First-principles data

Compound, Symmetry, Theory, Remark, Net moment [μB/formula unit]
Ti2TaAlIr4Co8, Fmm2, GAM, another spin order may be lower, 9.82
Eu2CdAs2, Cmc21, r2SCAN+rVV10, -, 14.0
Mn2OF2, "P-1, triclinic", r2SCAN+U, -, 0.00
Hf3FeRh2, P4/mmm, r²SCAN, -, 1.32